DFT results

Crystal; Space group; Method; Result
trigonal Mo₂Ru; #164; MACE-MPA-0 (machine-learned potential); "volume of the conventional unit cell 90.87 Å³; number of atoms in the cell 6"
monoclinic LuCd₂NbO₆; #14; hybrid DFT (HSE06); "unit cell volume 250.8 Å³; number of atoms in the cell 20"
orthorhombic AuCuZn₂; #59; PET-OMat-S (machine-learned potential); "cell volume 116.9 Å³; number of formula units Z 2"
tetragonal BaCuSn₃; #107; DFT (r2SCAN); "volume of the conventional unit cell 269.3 Å³; number of formula units Z 2; volume per atom 26.93 Å³"
monoclinic Bi₂Ge₄Te₅Se₂; #8; r2SCAN+D4; "volume of the unit cell 760.0 Å³; number of atoms in the cell 26"
orthorhombic RuRh₃; #65; BEEF-vdW; unit cell volume (Z = 2) 113.5 Å³
tetragonal K₃TlAg₄F₁₆; #89; DFT (r2SCAN); "volume of the unit cell 373.0 Å³; number of atoms in the cell 24"
orthorhombic ErWO₄; #65; MACE-MPA-0 (machine-learned potential); "unit cell volume 160.2 Å³; number of atoms in the cell 12"
tetragonal FeRh₂Pt; #119; DFT (r2SCAN); "unit cell volume 111.3 Å³; number of formula units Z 2"
monoclinic K₃Ca₂TcO₆; #12; DFT (r2SCAN); "unit cell volume 351.6 Å³; number of atoms in the cell 24"
tetragonal PtB; #139; hybrid DFT (HSE06); "unit cell volume 108.4 Å³; number of atoms in the cell 8"
MnNi; P4/mmm; optB86b-vdW; "unit cell volume (Z = 1) 22.72 Å³; volume per atom 11.36 Å³"
AlS; P2/m; DFT (r2SCAN); "unit cell volume 375.0 Å³; number of atoms in the cell 16"
monoclinic Hg₆S₂SeTe₃; #8; DFT-PBEsol; "unit-cell volume 734.6 Å³; number of atoms in the cell 24"
Si11C; P3m1; DFT-PBEsol; conventional cell volume (Z = 1) 220.3 Å³
BeGePAs; I212121; hybrid DFT (HSE06); unit cell volume (Z = 4) 296.2 Å³
tetragonal CuO; #87; DFT (r2SCAN); "unit-cell volume 180.3 Å³; number of formula units Z 8; volume per atom 11.27 Å³"
orthorhombic Sr₂Ag₃Au₃Ga₈; #71; DFT-PBEsol; "conventional cell volume (32 atoms) 652.5 Å³; volume per atom 20.39 Å³"
hexagonal CuZn₂O₃; #186; SevenNet-0 (machine-learned potential); volume of the unit cell (Z = 2) 146.2 Å³
rhombohedral PbB₂HfSe₆; #148; LAK; "unit cell volume (hexagonal axes) 787.2 Å³; number of atoms in the cell 30"
tetragonal CsLi₂Cl₃; #115; hybrid DFT (HSE06); "volume of the conventional unit cell 153.7 Å³; number of atoms in the cell 6"
CaCuAl; Pbcm; DFT (r2SCAN); "unit cell volume (12 atoms) 239.4 Å³; volume per atom 19.95 Å³"
orthorhombic FeOBr; #59; r2SCAN+rVV10; "volume of the conventional unit cell 106.6 Å³; number of atoms in the cell 6; volume per atom 17.76 Å³"
orthorhombic RbSnBi; #62; DFT-PBE; "volume of the unit cell 520.4 Å³; number of formula units Z 4"
monoclinic LaPO₄; #14; r2SCANh; volume of the unit cell (24 atoms) 307.0 Å³
orthorhombic Sr₂Sc₂O₅; #64; hybrid DFT (HSE06); unit cell volume (Z = 4) 455.4 Å³
trigonal Cu₃Zn₂Pd; #164; DFT-PBEsol; "cell volume V (6 atoms) 75.68 Å³; volume per atom 12.61 Å³"
NiCuIn4; P4/mmm; hybrid DFT (HSE06); "unit cell volume 121.7 Å³; number of formula units Z 1"
CuAu-ordered InGaSb₂; -; DFT (r2SCAN); volume of the conventional unit cell (4 atoms) 128.1 Å³
cubic Pd₃CuO; #221; DFT (r2SCAN); cell volume V (Z = 1) 69.73 Å³
rhombohedral Ni₃S₂; #155; HSEsol; "volume of the unit cell (hexagonal axes, Z = 3) 189.5 Å³; volume per atom 12.63 Å³"
monoclinic Sr₃Os₂Tc₂O₁₂; #6; DFT (r2SCAN); "unit-cell volume 238.3 Å³; number of atoms in the cell 19; volume per atom 12.54 Å³"